Calculated properties

Crystal, Symmetry, System, Theory, Remark, Result
CuO₄PTl, C2/c, -, DFT (r2SCAN), -, electron mass (along b) 4.4 m_e; electron mass (at 4° from the normal to the bc plane) 33 m_e
Hg₅S₂Se₃, I4̄m2, -, PET-OMat-S (machine-learned potential), -, shear modulus (Hill average) 15.13 GPa; Young's modulus (Hill average) 40.62 GPa; elastic constant C11 69.00 GPa; elastic constant C12 21.62 GPa; elastic constant C13 37.55 GPa; elastic constant C33 54.28 GPa
Au₂Mg₃Pd, P4/mmm, -, DFT (r2SCAN), -, interband ε2 (3 eV) 4.2; interband ε2 (5 eV) 2.6
CoSnTm, Pnma, -, DFT (r2SCAN), "metallic, and in good metals electrons carry most of the heat", bulk over shear modulus 1.55; longitudinal sound speed 3.97 km/s; transverse sound speed 2.33 km/s; mean sound speed 2.59 km/s; Debye temperature 283 K; minimum lattice thermal conductivity 0.65 W/(m K)
La8As4Sb3P, I4/mmm, +3% uniaxial strain along [001], DFT (r2SCAN), -, mean transverse strain -0.378 %
PtCu3Al4, Im-3m, -, MACE-MPA-0 (machine-learned potential), -, energy of formation -0.37 eV per atom
Li2SrNb2O7, Cmcm, -, DFT (r2SCAN), -, elastic constant (C11) 131 GPa; elastic constant (C12) 70.4 GPa; elastic constant (C13) 67.3 GPa; elastic constant (C22) 281 GPa; elastic constant (C23) 106 GPa; elastic constant (C33) 277 GPa
AsGd₂O₈V, I4̄m2, superlattice with a 1 + 1 repeat, optB88-vdW+U+SOC, doubtful, hole mass (harmonic mean over directions) 4.107 m_e